Computed values

Within PET-OMat-S (machine-learned potential), Fe2P-type BaCl2 is found to have a volume of the conventional unit cell of 273.5 Å³, a number of formula units Z of 3 and a volume per atom of 30.39 Å³. CaIn2Al2 intermetallic (Imm2) was studied in DFT-LDA, where its volume of the conventional unit cell equals 229.8 Å³ and its number of atoms in the cell equals 10.